With PET-OMat-S (machine-learned potential), we obtain for AgCuTlInSe4 (I-4) a cell volume of 443.3 Å³, a number of atoms in the cell of 16 and a volume per atom of 27.71 Å³.